Task: estimate the HSE06 hybrid DFT result for orthorhombic chromic arsenate(100) surface (Imma) (top layer O (out of 3 O), then CrAsO2, from the bulk band edges).
Answer: surface electron affinity χ 5.05 eV